DFT results

r2SCAN+U+rVV10 predicts that Na2CrSnBr6 (P1) has a centre of gravity of the occupied Br 4p states with respect to the top of the valence band of -3.04 eV.
r2SCAN predicts that LaMgGa intermetallic (P-62m) has a 5d-projected electron count per La site in the occupied bands of 2.3, an occupied La 5d band center relative to the Fermi level of -1.79 eV, a 4f-projected electron count per La site in the occupied bands of 0.1, an occupied La 4f band center relative to the Fermi level of -1.11 eV, a 4s-projected electron count per Ga site in the occupied bands of 1.3 and an occupied Ga 4s band center relative to the Fermi level of -6.12 eV.